Calculated properties

1. MnLuF6 in I4/mmm: r2SCAN+U electron DOS effective mass 4.8 m₀, effective conduction band density of states (300 K) 2.7e+20 cm⁻³, energy distance to the next-lowest conduction band with the same spin orientation 2.29 eV, valence-band hole effective mass 1.4 m₀, mh* (DOS) 3.4 m₀, 300 K effective density of valence-band states NV 1.5e+20 cm⁻³
2. NpAg2Tl2Se4 in C2/m: r2SCAN+rVV10 electron DOS effective mass 6.2 m₀, effective conduction band density of states (300 K) 3.9e+20 cm⁻³, energy distance to the next-lowest conduction band with the same spin orientation 0.01 eV, valence-band hole effective mass 1.1 m₀, mh* (DOS) 1.5 m₀, 300 K effective density of valence-band states NV 4.6e+19 cm⁻³
3. C6H10Ag2I2N2S2 in P-1: r2SCAN+rVV10 electron DOS effective mass 3.1 m₀, effective conduction band density of states (300 K) 1.4e+20 cm⁻³, gap to the next-higher conduction band 0.21 eV, valence-band hole effective mass 4.3 m₀, mh* (DOS) 3.3 m₀, 300 K effective density of valence-band states NV 1.5e+20 cm⁻³
4. CrDyTeO6 in P-31c: r2SCAN+U electron DOS effective mass 0.89 m₀, effective conduction band density of states (300 K) 2.1e+19 cm⁻³, energy distance to the next-lowest conduction band with the same spin orientation 0.00 eV, valence-band hole effective mass 4.5 m₀, mh* (DOS) 5.5 m₀, 300 K effective density of valence-band states NV 3.3e+20 cm⁻³
5. AlYbPO in Pmc2_1: r2SCAN electron DOS effective mass 0.67 m₀, effective conduction band density of states (300 K) 1.4e+19 cm⁻³, gap to the next-higher conduction band 0.18 eV, valence-band hole effective mass 11 m₀, mh* (DOS) 12 m₀, 300 K effective density of valence-band states NV 1e+21 cm⁻³
6. MgSO4·5H2O in P-1: r2SCAN+rVV10 electron DOS effective mass 0.52 m₀, effective conduction band density of states (300 K) 9.4e+18 cm⁻³, gap to the next-higher conduction band 1.52 eV, valence-band hole effective mass 9.4 m₀, mh* (DOS) 8.5 m₀, 300 K effective density of valence-band states NV 6.2e+20 cm⁻³
7. Cm2O2Se in P-3m1: r2SCAN electron DOS effective mass 0.70 m₀, effective conduction band density of states (300 K) 1.5e+19 cm⁻³, energy distance to the next-lowest conduction band with the same spin orientation 0.30 eV, valence-band hole effective mass 1.0 m₀, mh* (DOS) 2.2 m₀, 300 K effective density of valence-band states NV 8.3e+19 cm⁻³
8. ScRb2Si4O10F in P2_1/m: r2SCAN electron DOS effective mass 0.51 m₀, effective conduction band density of states (300 K) 9.2e+18 cm⁻³, gap to the next-higher conduction band 0.25 eV, valence-band hole effective mass 35 m₀, mh* (DOS) 15 m₀, 300 K effective density of valence-band states NV 1.5e+21 cm⁻³
9. La2MoO4(SeO3)2 in P-1: r2SCAN electron DOS effective mass 10 m₀, effective conduction band density of states (300 K) 8.2e+20 cm⁻³, gap to the next-higher conduction band 0.01 eV, valence-band hole effective mass 15 m₀, mh* (DOS) 13 m₀, 300 K effective density of valence-band states NV 1.1e+21 cm⁻³
10. Sr5As3H in P6_3/mcm: r2SCAN+rVV10 electron DOS effective mass 2.0 m₀, effective conduction band density of states (300 K) 7.1e+19 cm⁻³, gap to the next-higher conduction band 0.00 eV, valence-band hole effective mass 0.28 m₀, mh* (DOS) 0.29 m₀, 300 K effective density of valence-band states NV 3.8e+18 cm⁻³
11. Ir2GaBiS6 in P2_1/m: r2SCAN electron DOS effective mass 2.6 m₀, effective conduction band density of states (300 K) 1.1e+20 cm⁻³, gap to the next-higher conduction band 0.19 eV, valence-band hole effective mass 0.91 m₀, mh* (DOS) 1.0 m₀, 300 K effective density of valence-band states NV 2.5e+19 cm⁻³
12. NaAgHfCl6 in P-31c: r2SCAN+rVV10 electron DOS effective mass 11 m₀, effective conduction band density of states (300 K) 9.4e+20 cm⁻³, gap to the next-higher conduction band 0.00 eV, valence-band hole effective mass 15 m₀, mh* (DOS) 20 m₀, 300 K effective density of valence-band states NV 2.2e+21 cm⁻³
13. CaGeTe2 in Pm: r2SCAN+rVV10 electron DOS effective mass 0.94 m₀, effective conduction band density of states (300 K) 2.3e+19 cm⁻³, gap to the next-higher conduction band 0.34 eV, valence-band hole effective mass 0.51 m₀, mh* (DOS) 1.2 m₀, 300 K effective density of valence-band states NV 3.1e+19 cm⁻³
14. CoPS in Pbca: r2SCAN electron DOS effective mass 2.4 m₀, effective conduction band density of states (300 K) 9.2e+19 cm⁻³, gap to the next-higher conduction band 0.08 eV, valence-band hole effective mass 0.63 m₀, mh* (DOS) 1.5 m₀, 300 K effective density of valence-band states NV 4.8e+19 cm⁻³
15. C5H6N4OS in C2/c: r2SCAN+rVV10 electron DOS effective mass 2.6 m₀, effective conduction band density of states (300 K) 1e+20 cm⁻³, gap to the next-higher conduction band 0.03 eV, valence-band hole effective mass 11 m₀, mh* (DOS) 6.9 m₀, 300 K effective density of valence-band states NV 4.5e+20 cm⁻³
16. RhMgRbCl6 in P312: r2SCAN+rVV10 electron DOS effective mass 14 m₀, effective conduction band density of states (300 K) 1.3e+21 cm⁻³, gap to the next-higher conduction band 0.01 eV, valence-band hole effective mass 12 m₀, mh* (DOS) 14 m₀, 300 K effective density of valence-band states NV 1.3e+21 cm⁻³
17. Al4SrTe7 in Pmn2_1: r2SCAN+rVV10 electron DOS effective mass 0.77 m₀, effective conduction band density of states (300 K) 1.7e+19 cm⁻³, gap to the next-higher conduction band 0.41 eV, valence-band hole effective mass 1.4 m₀, mh* (DOS) 2.5 m₀, 300 K effective density of valence-band states NV 9.8e+19 cm⁻³
18. NaCsBr2 in P4/nmm: r2SCAN+rVV10 electron DOS effective mass 0.36 m₀, effective conduction band density of states (300 K) 5.5e+18 cm⁻³, gap to the next-higher conduction band 0.86 eV, valence-band hole effective mass 1.4 m₀, mh* (DOS) 7.2 m₀, 300 K effective density of valence-band states NV 4.8e+20 cm⁻³
19. Pm3Nd2PrN6 in C2/m: r2SCAN electron DOS effective mass 0.38 m₀, effective conduction band density of states (300 K) 5.8e+18 cm⁻³, gap to the next-higher conduction band 1.13 eV, valence-band hole effective mass 0.46 m₀, mh* (DOS) 1.2 m₀, 300 K effective density of valence-band states NV 3.4e+19 cm⁻³
20. UK3Se4 in P2/c: r2SCAN+rVV10 electron DOS effective mass 18 m₀, effective conduction band density of states (300 K) 1.9e+21 cm⁻³, energy distance to the next-lowest conduction band with the same spin orientation 0.00 eV, mh* (DOS) 25 m₀, 300 K effective density of valence-band states NV 3.1e+21 cm⁻³, energy separation to the next valence band of the same spin 0.00 eV
21. CeDyS3 in Pnma: r2SCAN electron DOS effective mass 0.34 m₀, effective conduction band density of states (300 K) 5e+18 cm⁻³, energy distance to the next-lowest conduction band with the same spin orientation 0.28 eV, absolute energy difference between the majority- and minority-spin conduction band edges 0.08 eV, valence-band hole effective mass 20 m₀, mh* (DOS) 9.2 m₀
22. AuKH2 in Pnma: r2SCAN electron DOS effective mass 1.3 m₀, effective conduction band density of states (300 K) 3.6e+19 cm⁻³, gap to the next-higher conduction band 0.18 eV, valence-band hole effective mass 5.3 m₀, mh* (DOS) 7.5 m₀, 300 K effective density of valence-band states NV 5.1e+20 cm⁻³
23. Nb2Br8Cl in P-1: r2SCAN+rVV10 electron DOS effective mass 3.8 m₀, effective conduction band density of states (300 K) 1.9e+20 cm⁻³, energy distance to the next-lowest conduction band with the same spin orientation 0.17 eV, valence-band hole effective mass 1.6 m₀, mh* (DOS) 5.4 m₀, 300 K effective density of valence-band states NV 3.1e+20 cm⁻³
24. SrInAs in P3m1: r2SCAN+rVV10 electron DOS effective mass 1.1 m₀, effective conduction band density of states (300 K) 2.8e+19 cm⁻³, gap to the next-higher conduction band 0.42 eV, valence-band hole effective mass 0.28 m₀, mh* (DOS) 0.82 m₀, 300 K effective density of valence-band states NV 1.9e+19 cm⁻³
25. Na5SbO5 in C2/c: r2SCAN electron DOS effective mass 0.43 m₀, effective conduction band density of states (300 K) 7.2e+18 cm⁻³, gap to the next-higher conduction band 1.35 eV, valence-band hole effective mass 12 m₀, mh* (DOS) 14 m₀, 300 K effective density of valence-band states NV 1.3e+21 cm⁻³
26. PdZn2K3F9 in P-3m1: r2SCAN electron DOS effective mass 3.4 m₀, effective conduction band density of states (300 K) 1.6e+20 cm⁻³, energy distance to the next-lowest conduction band with the same spin orientation 0.14 eV, valence-band hole effective mass 3.2 m₀, mh* (DOS) 7.8 m₀, 300 K effective density of valence-band states NV 5.5e+20 cm⁻³
27. zirconium(IV) sulfide in R-3m: r2SCAN+rVV10 electron DOS effective mass 1.5 m₀, effective conduction band density of states (300 K) 4.4e+19 cm⁻³, gap to the next-higher conduction band 2.31 eV, valence-band hole effective mass 0.89 m₀, mh* (DOS) 3.1 m₀, 300 K effective density of valence-band states NV 1.4e+20 cm⁻³
28. CoCaF5 in C2/c: r2SCAN+U electron DOS effective mass 25 m₀, effective conduction band density of states (300 K) 3.1e+21 cm⁻³, energy distance to the next-lowest conduction band with the same spin orientation 0.00 eV, valence-band hole effective mass 4.7 m₀, mh* (DOS) 11 m₀, 300 K effective density of valence-band states NV 9.4e+20 cm⁻³
29. LuSF in R-3m: r2SCAN electron DOS effective mass 1.4 m₀, effective conduction band density of states (300 K) 4.1e+19 cm⁻³, gap to the next-higher conduction band 2.04 eV, valence-band hole effective mass 0.80 m₀, mh* (DOS) 1.4 m₀, 300 K effective density of valence-band states NV 4.1e+19 cm⁻³
30. UPbLi2O6 in R3: r2SCAN electron DOS effective mass 1.7 m₀, effective conduction band density of states (300 K) 5.5e+19 cm⁻³, gap to the next-higher conduction band 0.31 eV, valence-band hole effective mass 1.5 m₀, mh* (DOS) 4.4 m₀, 300 K effective density of valence-band states NV 2.3e+20 cm⁻³
31. CsLi7P4O14 in P-1: r2SCAN electron DOS effective mass 0.61 m₀, effective conduction band density of states (300 K) 1.2e+19 cm⁻³, gap to the next-higher conduction band 0.81 eV, valence-band hole effective mass 18 m₀, mh* (DOS) 15 m₀, 300 K effective density of valence-band states NV 1.4e+21 cm⁻³
32. KRb4Br5 in Immm: r2SCAN+rVV10 electron DOS effective mass 0.38 m₀, effective conduction band density of states (300 K) 5.9e+18 cm⁻³, gap to the next-higher conduction band 1.20 eV, valence-band hole effective mass 3.5 m₀, mh* (DOS) 6.0 m₀, 300 K effective density of valence-band states NV 3.6e+20 cm⁻³